formula; space group; method; remark; result
Y6Bi17TiO36; P1; r2SCAN; the magnetic order is undecided; total magnetic moment per formula unit 1.00 μB
GaSiSr; P6₃/mmc; r2SCAN; -; total moment μ_tot 0.00 μB per formula unit
BiNi₂O₆Ti; P31c; r2SCAN+U+rVV10; -; net moment per formula unit 0.00 μB
AsSbTe₃; C2/m; r2SCAN+rVV10; -; net magnetic moment 0.00 μB/formula unit
Ir7N2; P-3m1; r2SCAN+rVV10; -; total magnetic moment per formula unit 0.00 μB
Co₂Ga; P6₃/mmc; PBE; -; magnetic moment 2.0 μB/formula unit
B₂Be₂CaO₆; P1̄; r2SCAN+rVV10; -; magnetic moment 0.00 μB/formula unit
NbNi₈; I4/mmm; r2SCAN; -; magnetic moment 2.50 μB per formula unit